Computed values

1. KMn2PS (Cmcm): r2SCAN+rVV10 cell volume V (20 atoms) 426.0 Å³
2. IrLiIn2 (Fm-3m): r²SCAN unit cell volume 272.0 Å³, number of formula units Z 4
3. NiPS3 (C2/m): r2SCANh volume of the conventional unit cell (20 atoms) 392.2 Å³
4. Mg2V4B9 (R-3m): r²SCAN volume of the conventional unit cell (hexagonal axes) 829.8 Å³, number of atoms in the cell 90, volume per atom 9.220 Å³
5. K2V8O21 (C2/m): r²SCAN volume of the conventional unit cell (62 atoms) 793.0 Å³
6. CsAgO (I4/mmm): GGA-PBE unit cell volume 684.2 Å³, number of atoms in the cell 24
7. NaCu3ZrTeSeS2 (Cm): DFT-LDA volume of the unit cell (Z = 2) 376.2 Å³
8. NaCa2N (R-3m): r²SCAN cell volume V (hexagonal axes, Z = 3) 323.5 Å³
9. In2GaAlTe4 (C2): DFT-LDA cell volume 492.5 Å³, number of formula units Z 2
10. Co2Pt5Pd3Si5 (R3m): GGA-PBEsol volume of the conventional unit cell (hexagonal axes, Z = 3) 683.9 Å³
11. AlBP2 (R3m): PET-OMat-S (machine-learned potential) cell volume V (hexagonal axes) 194.0 Å³, number of atoms in the cell 12
12. zinc-blende GaP: PET-OMat-S (machine-learned potential) cell volume V 167.0 Å³, number of formula units Z 4, volume per atom 20.87 Å³
13. InTaO4 (C2/m): BEEF-vdW cell volume V (24 atoms) 355.4 Å³
14. YbIn2O4 (R-3m): GGA-PBEsol volume of the conventional unit cell (hexagonal axes) 301.5 Å³, number of formula units Z 3
15. antifluorite Li2Se (Fm-3m): optB88-vdW conventional cell volume (Z = 4) 216.7 Å³
16. Ba3Zr2O7 (I4/mmm): rigid-ion Morse (force field) volume of the conventional unit cell 386.5 Å³, number of formula units Z 2, volume per atom 16.11 Å³
17. ordered Ga0.5Al0.5P (Pmc21): PET-OMat-S (machine-learned potential) cell volume (8 atoms) 167.1 Å³
18. Fe2TaVO8 (Amm2): GGA-PBE unit cell volume (24 atoms) 310.7 Å³
19. GeF4 (I4/mmm): PBE+D3(BJ) unit-cell volume (Z = 2) 126.9 Å³
20. Bi4ZnCdS8 (I-4): GGA-PBE conventional cell volume 751.7 Å³, number of formula units Z 2, volume per atom 26.85 Å³
21. Sc2AsSe (C2/m): HSE unit cell volume (8 atoms) 161.5 Å³
22. SrCaNCl (R3m): HSE volume of the conventional unit cell (hexagonal axes) 251.9 Å³, number of formula units Z 3
23. ordered Na1.5Li0.5SrO2 (Cm): GGA-PBEsol unit cell volume 289.4 Å³, number of atoms in the cell 20
24. K2LaSb3O10 (P23): r2SCAN+U unit cell volume (64 atoms) 898.6 Å³, volume per atom 14.04 Å³